SCAN gives orthorhombic AlHf3N [No. 63] a magnetic moment per formula unit of 0.00 μB.
PW91 predicts that tetragonal MnCaSi [No. 129] (remark: other calculations of this phase find no net moment) has a total spin moment per formula unit of 1.95 μB.
r2SCAN+rVV10 predicts that cubic Sb4SiS8 [No. 216] has a total spin moment per formula unit of 0.00 μB.
DFT (r2SCAN) gives hexagonal Cu5Si2 [No. 185] a total magnetic moment per formula unit of 0.00 μB.
hybrid DFT (HSE06) predicts that monoclinic Al2InZnAs3Se [No. 6] has a total spin moment of 0.00 μB/formula unit.
DFT (r2SCAN) gives orthorhombic NaTiO4B [No. 62] a magnetic moment per formula unit of 0.00 μB.
optB86b-vdW gives rhombohedral Sn3Se4 [No. 166] a net moment of 0.00 μB/formula unit.
hybrid DFT (HSE06) predicts that rhombohedral Sn2NaRbO3 [No. 155] has a magnetic moment per formula unit of 0.00 μB.
optB88-vdW gives FeSb2O4 [P42/mbc] (remark: in its own antiferromagnetic order) a total spin moment of 0.00 μB/formula unit.
DFT (r2SCAN) gives orthorhombic MnCa2As2 [No. 72] a total spin moment of 0.00 μB/formula unit.
DFT (r2SCAN) gives cubic Be32Co4Fe11Hf [No. 216] a total magnetic moment of 31.93 μB/formula unit.
DFT (r2SCAN) gives orthorhombic HgYCsF6 [No. 47] a magnetic moment of 0.00 μB/formula unit.
r2SCAN+rVV10 gives CoInTe2 [C2] a total magnetization of 0.00 μB per formula unit.
r2SCAN+U predicts that monoclinic AgMo3O14P2 [No. 11] has a total magnetic moment of 0.00 μB/formula unit.
r2SCAN+rVV10 gives tetragonal Be5CP2 [No. 119] a net magnetic moment of 0.00 μB/formula unit.
DFT (r2SCAN) gives tetragonal MoW2N3 [No. 99] a magnetic moment per formula unit of 0.00 μB.